compound  space group  theory  result
Pt2SiGe  Pmc21  DFT-PBEsol  unit cell volume (8 atoms) 125.7 Å³; volume per atom 15.72 Å³
Ba7Cu8HgSi16O48  C2  DFT-HSE06  unit cell volume (160 atoms) 2219 Å³; volume per atom 13.87 Å³
cubic perovskite cesium cadmium trichloride  -  PET-OMAD-S+D3(BJ) (machine-learned potential)  unit cell volume (Z = 1) 136.3 Å³; volume per atom 27.26 Å³
lithium osmate  R-3c  DFT-PBEsol  unit cell volume (hexagonal axes) 292.6 Å³; number of atoms in the cell 30; volume per atom 9.754 Å³